r²SCANh predicts that Zn$_{2}$HfSnW$_{2}$O$_{12}$ (P2$_{1}$2$_{1}$2) has a net magnetization of 0.00 μB per atom.